1. RbAlF4 (rubidium tetrafluoroaluminate) (space group Pmmn): r2SCAN heat capacity Cv at 50 K 29.4 J/(mol K), heat capacity Cv at 100 K 60.6 J/(mol K), heat capacity Cv at 200 K 100.8 J/(mol K), heat capacity Cv at 298 K 121.2 J/(mol K), heat capacity Cv at 600 K 141.0 J/(mol K), heat capacity Cv at 1000 K 146.4 J/(mol K)
2. BaSrSn (space group F-43m): PBEsol lowest optical phonon frequency at Γ (imaginary shown as negative) 93.55 1/cm, directionally averaged linear coefficient of thermal expansion (CTE) at 300 K 14.26 ppm/K, Grüneisen γ(300 K) 1.129, Cp (300 K) 74.94 J/(mol K), third-law entropy at 298.15 K 151.98 J/(mol K)